Computed values

DFT-r2SCAN gives CaPdGa2Al (Imm2) an E above hull of 91 meV/atom, an E_coh of 3.73 eV/atom, an electronic density of states at the Fermi level N(EF) of 0.37 per eV per atom, a band-structure Sommerfeld coefficient γ_band of 4.35 mJ/(mol K²) and a crystal density of 5.43 g/cm³.

PBEsol+DMFT predicts that WRu (P4/nmm, No. 129) has an electronic specific heat coefficient Cel/T of 5.268 mJ/(mol K²).

r²SCAN+rVV10 predicts that ordered Mg0.25Hg0.75Se (P-43m, No. 215) has a Cv (T = 50 K) of 23.8 J/(mol K), a Cv (T = 100 K) of 37.2 J/(mol K), a Cv (T = 200 K) of 45.6 J/(mol K), a Cv (T = 298 K) of 47.8 J/(mol K), a Cv (T = 600 K) of 49.4 J/(mol K) and a Cv (T = 1000 K) of 49.6 J/(mol K).

DFT-r2SCAN predicts that CuZnPdO4 (Imma, No. 74) has a Cv (T = 50 K) of 17.5 J/(mol K), a Cv (T = 100 K) of 51.1 J/(mol K), a Cv (T = 200 K) of 103.6 J/(mol K), a Cv (T = 298 K) of 133.0 J/(mol K), a Cv (T = 600 K) of 161.7 J/(mol K) and a Cv (T = 1000 K) of 170.1 J/(mol K).

r²SCAN+rVV10 gives NH3BH3 (Cmc21) a lattice vibrational entropy at 50 K of 6.4 J/(mol K), a lattice vibrational entropy at 100 K of 22.4 J/(mol K), a lattice vibrational entropy at 200 K of 52.8 J/(mol K), a lattice vibrational entropy at 298 K of 76.8 J/(mol K), a lattice vibrational entropy at 600 K of 138.4 J/(mol K) and a lattice vibrational entropy at 1000 K of 203.2 J/(mol K).

DFT-r2SCAN predicts that CePd2Si (Pnma) has an E above hull of 0.0 meV/atom, an E_coh of 5.12 eV/atom, an electronic density of states at the Fermi level N(EF) of 0.63 per eV per atom, a band-structure Sommerfeld coefficient γ_band of 5.92 mJ/(mol K²) and a crystal density of 8.45 g/cm³.

DFT-r2SCAN predicts that NiRh6Pt (C2/m, No. 12) has an E above hull of 37 meV/atom, an E_coh of 5.37 eV/atom, an electronic density of states at the Fermi level N(EF) of 1.29 per eV per atom, a band-structure Sommerfeld coefficient γ_band of 24.40 mJ/(mol K²), a crystal density of 13.28 g/cm³ and an energy of formation including the spin-orbit interaction of 0.001 eV/atom.

DFT-r2SCAN gives CaPtInGa (Cmc21, No. 36) an E above hull of 22 meV/atom, an E_coh of 4.07 eV/atom, an electronic density of states at the Fermi level N(EF) of 0.40 per eV per atom, a band-structure Sommerfeld coefficient γ_band of 3.80 mJ/(mol K²), a crystal density of 8.36 g/cm³ and an energy of formation including the spin-orbit interaction of -0.807 eV/atom.

DFT-r2SCAN predicts that BaSrAg2Se2F2 (P4mm) has a Cv (T = 50 K) of 85.6 J/(mol K), a Cv (T = 100 K) of 144.8 J/(mol K), a Cv (T = 200 K) of 181.6 J/(mol K), a Cv (T = 298 K) of 191.2 J/(mol K), a Cv (T = 600 K) of 197.6 J/(mol K) and a Cv (T = 1000 K) of 198.4 J/(mol K).

DFT-r2SCAN predicts that CaBiF6 (R-3, No. 148) has a lattice vibrational entropy at 50 K of 37.6 J/(mol K), a lattice vibrational entropy at 100 K of 95.2 J/(mol K), a lattice vibrational entropy at 200 K of 188.0 J/(mol K), a lattice vibrational entropy at 298 K of 255.2 J/(mol K), a lattice vibrational entropy at 600 K of 385.6 J/(mol K) and a lattice vibrational entropy at 1000 K of 485.6 J/(mol K).

DFT-r2SCAN predicts that NaPtPb2 (Cmcm) has an E above hull of 0.0 meV/atom, an E_coh of 3.45 eV/atom, an electronic density of states at the Fermi level N(EF) of 0.33 per eV per atom, a band-structure Sommerfeld coefficient γ_band of 3.16 mJ/(mol K²), a crystal density of 10.54 g/cm³ and an energy of formation including the spin-orbit interaction of -0.309 eV/atom.

DFT-r2SCAN predicts that FePd8Zn2 (Immm) has an E above hull of 76 meV/atom, an E_coh of 3.93 eV/atom, an electronic density of states at the Fermi level N(EF) of 0.52 per eV per atom, a band-structure Sommerfeld coefficient γ_band of 13.6 mJ/(mol K²) and a crystal density of 10.58 g/cm³.

DFT-r2SCAN gives HoNi4P2 (P42/mnm, No. 136) a lattice vibrational entropy at 50 K of 11.9 J/(mol K), a lattice vibrational entropy at 100 K of 52.5 J/(mol K), a lattice vibrational entropy at 200 K of 133.7 J/(mol K), a lattice vibrational entropy at 298 K of 193.9 J/(mol K), a lattice vibrational entropy at 600 K of 309.4 J/(mol K) and a lattice vibrational entropy at 1000 K of 397.6 J/(mol K).

r²SCAN, harmonic predicts that dysprosium disilicate (Dy2Si2O7) (P-1, No. 2) has a r2SCAN vibrational entropy at 298 K of 194 J/(mol K), a highest optical phonon frequency at the Gamma point calculated with r2SCAN without LO/TO splitting of 1043 cm^-1, a phonon ω_min (r2SCAN, negative if imaginary, else 0) of 0 cm^-1, a r2SCAN frequency of the lowest optical mode at Γ (negative values denote imaginary frequencies) of 42 cm^-1, an average phonon frequency (r2SCAN) of 448 cm^-1 and a vibrational zero-point energy at the r²SCAN level of 83.3 meV/atom.

r²SCAN+U+rVV10 predicts that CuNiF2 (R-3m) has an E above hull of 529 meV/atom, an electronic density of states at the Fermi level N(EF) of 0.09 per eV per atom, a band-structure Sommerfeld coefficient γ_band of 0.80 mJ/(mol K²) and a crystal density of 4.80 g/cm³.

DFT-r2SCAN gives CuWO3F2 (P21/m, No. 11) a Cv (T = 50 K) of 25.9 J/(mol K), a Cv (T = 100 K) of 62.3 J/(mol K), a Cv (T = 200 K) of 111.3 J/(mol K), a Cv (T = 298 K) of 135.1 J/(mol K), a Cv (T = 600 K) of 161.0 J/(mol K) and a Cv (T = 1000 K) of 169.4 J/(mol K).